DFT results

HfInN2 (P4/mmm) / r2SCAN / unit cell volume (Z = 1) 49.45 Å³ / volume per atom 12.36 Å³
Rh4NiAl5 (No. 123) / PBEsol / unit cell volume 128.6 Å³ / number of formula units Z 1
Zn2TeSe (P3m1) / r²SCAN+rVV10 / unit cell volume 101.0 Å³ / number of atoms in the cell 4
Sr2ZnGa3Al4 (No. 115) / PET-OMAD-S (machine-learned potential) / unit cell volume (10 atoms) 205.1 Å³
TiFe2Al (No. 123) / PET-OMat-S (machine-learned potential) / unit cell volume 49.70 Å³ / number of formula units Z 1 / volume per atom 12.42 Å³
K3Cr2P3S12 (P21/c) / r2SCAN / unit cell volume (80 atoms) 2182 Å³
double perovskite Ca2MnWO6 / r²SCAN+U / unit cell volume 240.8 Å³ / number of formula units Z 2
LaCaPS (No. 166) / r2SCAN / unit cell volume (hexagonal axes) 656.2 Å³ / number of formula units Z 6
Ta2MoCN2 (No. 6) / r²SCAN+D3(BJ) / unit cell volume 67.23 Å³ / number of atoms in the cell 6
Sr2CaFe3Si6 (No. 12) / vdW-DF3-opt2 / unit cell volume 432.6 Å³ / number of formula units Z 2
Sc2TaNbO8 (No. 5) / r2SCAN / unit cell volume 263.6 Å³ / number of atoms in the cell 24
Cd4MnSe2Te3 (No. 44) / PBEsol (remark: not the ground state) / unit cell volume 616.6 Å³ / number of atoms in the cell 20
MgW2CoP4 (No. 187) / r²SCAN+rVV10 / unit cell volume 116.9 Å³ / number of formula units Z 1
Rb2InPuO6 (No. 225) / r2SCAN / unit cell volume 594.8 Å³ / number of formula units Z 4
CoAgAl2 (No. 225) / AM05 / unit cell volume 215.2 Å³ / number of formula units Z 4
CdSiP2 (I-42d) / PET-OMat-S (machine-learned potential) / unit cell volume 346.7 Å³ / number of atoms in the cell 16